DFT results

According to PET-OMat-S (machine-learned potential), triclinic V4HCl in P-1 has a unit cell volume of 73.93 Å³ and a number of atoms in the cell of 6.
According to r²SCAN, rhombohedral ZnTiF6 in R-3 has a volume of the unit cell (hexagonal axes) of 309.6 Å³ and a number of atoms in the cell of 24.
According to HSE06, YNi4GaAl2 in R-3m has a volume of the unit cell (hexagonal axes, Z = 3) of 344.7 Å³.
According to r²SCAN, Er2NiCu in Amm2 has a unit cell volume (8 atoms) of 157.7 Å³.
According to GGA-PBEsol, tetragonal Mn3Fe3Ni4 in P4/mmm (remark: doubtful) has a volume of the unit cell of 105.4 Å³ and a number of atoms in the cell of 10.
At the SevenNet-0 (machine-learned potential) level, trigonal Nb2Cr4Mo3 in P-3m1 shows a cell volume V of 130.2 Å³ and a number of formula units Z of 1.
According to GGA-PBEsol, tetragonal Fe2Ru4MgGa in P4/mmm has a unit cell volume of 104.7 Å³ and a number of atoms in the cell of 8.
At the SCAN+rVV10 level, PbMgPF in P4/nmm shows a conventional cell volume of 155.2 Å³, a number of formula units Z of 2 and a volume per atom of 19.40 Å³.
According to r2SCAN+rVV10, tetragonal Tl2SrSnTe4 in I-42m has a unit-cell volume (16 atoms) of 545.9 Å³ and a volume per atom of 34.12 Å³.
At the r²SCAN level, tetragonal La2AgAlB9 in I4/mmm shows a cell volume V of 642.7 Å³ and a number of atoms in the cell of 52.
At the LDA level, scheelite-type YVO4 in I41/a shows a unit-cell volume (24 atoms) of 270.6 Å³.
According to SevenNet-0+D3(BJ) (machine-learned potential), HfGe2SiO8 in C2/m has a unit cell volume (Z = 2) of 235.2 Å³.
According to GGA-PBEsol, orthorhombic BaPt3O6 in Cmmm has a unit-cell volume (20 atoms) of 257.5 Å³.
At the MACE-MPA-0+D3(BJ) (machine-learned potential) level, tetragonal ordered AlP0.5As0.5 in P-4m2 shows a conventional cell volume of 85.46 Å³, a number of atoms in the cell of 4 and a volume per atom of 21.37 Å³.
At the MACE-MPA-0 (machine-learned potential) level, cubic TiTaRu2 in Fm-3m shows a unit-cell volume (16 atoms) of 242.8 Å³.
According to GFN1-xTB (tight binding), rhombohedral BP in R-3m has a unit cell volume (hexagonal axes, Z = 6) of 145.3 Å³.
According to r2SCAN+rVV10, hexagonal Ti5CuBi3 in P6_3/mcm has a unit cell volume (Z = 2) of 332.3 Å³ and a volume per atom of 18.46 Å³.
According to SevenNet-0 (machine-learned potential), tetragonal AgScSnO4 in I-4 has a cell volume of 261.3 Å³ and a number of formula units Z of 2.
According to PET-OMAD-S (machine-learned potential), orthorhombic Ta2O5 in Cmmm has a cell volume (Z = 2) of 192.9 Å³ and a volume per atom of 13.78 Å³.
At the PET-MAD-S 1.6 (machine-learned potential) level, orthorhombic WMoGe2Si2 in Amm2 shows a unit cell volume of 169.7 Å³ and a number of formula units Z of 2.
At the GGA-PBE level, tetragonal Pb2GaSbO6 in P4/mmm shows a cell volume (Z = 1) of 130.3 Å³.
According to GGA-PBEsol, B20 MnSi in P2_13 has a volume of the unit cell (Z = 4) of 90.13 Å³.
At the r²SCAN level, HfBe2 in P6/mmm shows a volume of the conventional unit cell (3 atoms) of 39.18 Å³ and a volume per atom of 13.06 Å³.
At the r²SCAN level, monoclinic Cu2In2S3Se in C2 shows a volume of the conventional unit cell of 352.0 Å³, a number of formula units Z of 2 and a volume per atom of 22.00 Å³.
According to WC, tetragonal Sr2ZrSnO6 in P4/mmm has a conventional cell volume of 138.7 Å³, a number of formula units Z of 1 and a volume per atom of 13.87 Å³.
According to optB88-vdW, hexagonal Be3N2 has a volume of the unit cell of 68.68 Å³ and a number of formula units Z of 2.
According to LAK, rutile IrO2 has a volume of the unit cell (6 atoms) of 66.28 Å³.
According to r²SCAN, orthorhombic Lu4N2S3 in Pnnm has a cell volume V of 342.4 Å³ and a number of formula units Z of 2.
According to r²SCAN, tetragonal LiCaTiTaO6 in P4_2/n has a unit cell volume (Z = 4) of 434.0 Å³ and a volume per atom of 10.85 Å³.
At the r²SCAN level, orthorhombic HfPdAl2 in Cmcm shows a unit cell volume (16 atoms) of 268.0 Å³ and a volume per atom of 16.75 Å³.
According to r²SCAN, ZnAlGaSe4 in Imma has a conventional cell volume (Z = 4) of 602.0 Å³ and a volume per atom of 21.50 Å³.
According to GGA-PBE, GeSi3 in Fmm2 has a unit cell volume of 359.9 Å³ and a number of formula units Z of 4.